Simulation summary

We ran DFT-HSE06 on zirconium nitride (ZrN) [P6$_3$/mmc, No. 194] and found that its theoretical energy gap is 0.0 eV. In the lab, ZrN (NaCl type, Fm-3m) shows a band gap of 0 eV (a metal, no gap).

When La$_4$N$_2$O$_3$ [C2/m, No. 12] is calculated with DFT-PBEsol, the theoretical energy gap is 1.5 eV.

We ran DFT-HSE06 on Cs2TlAgBr6 [Fm-3m] (on the r2SCAN+rVV10 structure) and found that its theoretical energy gap is 0.0 eV. In experiments on it, the band gap is 0.95 eV (double perovskite, direct, parity-forbidden transition).

When Au$_2$SbS$_2$ [C2/m, No. 12] is calculated with DFT-HSE06, the theoretical energy gap is 1.5 eV.